Computed values

| compound | space group | case | functional | remark | result |
|---|---|---|---|---|---|
| rhombohedral CdZn4S3Se2 | R3m | at the lattice parameters of MgZn4S3Se2 | PBEsol | doubtful | mean electronic relative permittivity 6.646; long-wavelength refractive index (mean over directions) 2.578 |
| 2H-WSe2 | P63/mmc | defect pair of a Se monovacancy and an O dopant on a Se site | HSE06 | - | binding energy (positive if they attract) (Fermi level at the valence band's top) 0.24 eV; binding energy (positive if they attract) (Fermi level at mid-gap) 0.24 eV; binding energy (positive if they attract) (Fermi level at the conduction band's bottom) 0.25 eV; binding energy (positive if they attract) (between neutral defects) 0.24 eV |
| trigonal Ba3Pd2Ag2Zn4 intermetallic | P-3m1 | - | r2SCAN | - | field gradient Vzz (Pd) 5.74 ×10²¹ V/m²; field gradient's asymmetry (Pd) 0.00; quadrupole coupling size (Pd) 91.6 MHz; highest NQR line (Pd) 27.5 MHz; field gradient Vzz (Ag) 4.77 ×10²¹ V/m²; field gradient's asymmetry (Ag) 0.00 |
| rhombohedral TiP2Se6 | R3 | - | r2SCAN | signs depend on the cell's orientation | second-harmonic coefficient (d33) 14.3 pm/V; second-harmonic coefficient (d22) 11.8 pm/V; second-harmonic coefficient (d31) -1.23 pm/V; second-harmonic coefficient (d11) 1.15 pm/V |